First-principles data

According to GW (G₀W₀@r2SCAN), Cu₂ScGaO₄ (#164) has a Z(VBM) of 0.69 and a QP weight at the CBM of 0.77.

At the GW (G₀W₀@r2SCAN) level, CuGaSeS (I212121) shows a Z(VBM) of 0.71 and a QP weight at the CBM of 0.78.

According to GW (G₀W₀@HSE06), CuHg₂InS₄ (#31) has a Z(VBM) of 0.72 and a QP weight at the CBM of 0.77.

According to GW (G₀W₀@r2SCAN), Ag₃SbS₄ (#31) has a Z(VBM) of 0.73 and a QP weight at the CBM of 0.76.

According to GW (G₀W₀@r2SCAN), TiVO3 (R3c) has a Z(VBM) of 0.59 and a QP weight at the CBM of 0.63.